GGA-PBEsol predicts that cubic Co₅ZnO₈ [F-43m, cubic] has a cell volume V of 514.2 Å³ and a number of atoms in the cell of 56.
HSEsol predicts that trigonal Cs₃RbAu₄ [P-3m1, trigonal] has a unit cell volume of 300.8 Å³ and a number of formula units Z of 1.
r²SCAN gives MgTi3Cu4 [R-3m] a volume of the unit cell (hexagonal axes) of 346.3 Å³ and a number of atoms in the cell of 24.
PET-OMATPES (a learned potential that was trained on r2SCAN), at its own relaxed structure and not DFT's predicts that rock-salt LaS has a volume of the unit cell (Z = 4) of 203.5 Å³.